{"compound": "orthorhombic Cs₂Se₃ (110) covered by rhombohedral RbLuS₂ (0001)", "method": "r2SCAN+rVV10", "W_sep [J/m²]": 0.38, "minimum interfacial distance [angstrom]": 3.27, "interface dipole [eV]": -1.75}
{"compound": "P-6m2 LiPd(0001) on Fm-3m InTe(100), fit 2", "method": "r2SCAN+rVV10", "W_sep [J/m²]": 1.63, "minimum interfacial distance [angstrom]": 2.56, "ΔΦ (LiPd relative to InTe) [eV]": -0.629}
{"compound": "P63/mmc Ti(0001) on P63/mcm Nb5N6(0001)", "method": "r2SCAN+rVV10", "W_sep [J/m²]": 5.34, "minimum interfacial distance [angstrom]": 2.10, "ΔΦ (Ti relative to Nb₅N₆) [eV]": 1.06}
{"compound": "cubic YSe (100) covered by hexagonal Yb₃Si₅ (10-10)", "method": "r2SCAN+rVV10", "W_sep [J/m²]": 1.47, "minimum interfacial distance [angstrom]": 2.79, "ΔΦ (Yb₃Si₅ relative to YSe) [eV]": 1.45}
{"compound": "Ni (001) on an A-type sesquioxide-structured La₂O₃ (0001) substrate", "method": "r2SCAN+rVV10", "remark": "this method failed a lab check: a work of adhesion's change between two substrates", "W_sep [J/m²]": 1.52, "work of adhesion (lesser of the work of separation and twice the metal surface energy) [J/m²]": 1.52, "equilibrium contact angle [deg]": 119}
{"compound": "tetragonal CaZnF₄ (001) covered by rhombohedral GeSb₂Te₄ (0001)", "method": "r2SCAN+rVV10", "W_sep [J/m²]": 0.26, "minimum interfacial distance [angstrom]": 3.15, "interface dipole [eV]": -0.06}
{"compound": "cubic SrTiO₃ (110) covered by cubic Gd₂O₃ (110)", "method": "r2SCAN+rVV10", "W_sep [J/m²]": 1.30, "minimum interfacial distance [angstrom]": 2.27, "interface dipole [eV]": -0.44}
{"compound": "F-43m BN(110) on F-43m BeS(110)", "method": "r2SCAN+rVV10", "W_sep [J/m²]": 1.12, "minimum interfacial distance [angstrom]": 1.73, "interface dipole [eV]": 0.32}
{"compound": "tetragonal Pt₂Si (112) covered by monoclinic TaAs₂ (20-1)", "method": "r2SCAN+rVV10", "W_sep [J/m²]": 2.23, "minimum interfacial distance [angstrom]": 2.41, "ΔΦ (TaAs₂ relative to Pt₂Si) [eV]": -0.00408}
{"compound": "monoclinic AlNbO₄ (20-1) covered by monoclinic Nb₂O₅ (100)", "method": "r2SCAN+rVV10", "W_sep [J/m²]": 0.98, "minimum interfacial distance [angstrom]": 2.09, "interface dipole [eV]": 0.54}
{"compound": "cubic BaSnO₃ (100) covered by tetragonal PrSF (001)", "method": "r2SCAN+rVV10", "W_sep [J/m²]": 1.27, "minimum interfacial distance [angstrom]": 2.47, "interface dipole [eV]": 0.631}
{"compound": "Pnma Sb2S3(100) on Cmc21 Ge2ON2(110)", "method": "r2SCAN+rVV10", "W_sep [J/m²]": 0.77, "minimum interfacial distance [angstrom]": 2.07, "interface dipole [eV]": -0.23}